Formula & Symmetry & Theory & Result \\
\hline
AlIn4P4As & #160 & HSE06 & volume of the conventional unit cell (hexagonal axes) 752.4 Å³; number of formula units Z 3 \\
ZrW3S8 & #187 & BEEF-vdW & volume of the conventional unit cell (12 atoms) 246.4 Å³ \\
WSSe & P-3m1 & PBE+D3(BJ) & volume of the conventional unit cell (6 atoms) 111.7 Å³ \\
MgGa2Se2Te2 & C2 & r2SCAN & volume of the conventional unit cell 407.6 Å³; number of atoms in the cell 14 \\